MACE-MPA-0 (machine-learned potential) predicts that Ti2Pd3 (space group Cmcm) has a unit-cell volume of 317.2 Å³ and a number of formula units Z of 4. DFT-r2SCAN predicts that PtRhLiGe (space group No. 216) has a unit-cell volume of 209.0 Å³ and a number of atoms in the cell of 16.